First-principles data

Cu3Sc3Se8Si (P-4, No. 81)
functional: DFT (PBEsol)
formation energy per atom: -0.8 eV per atom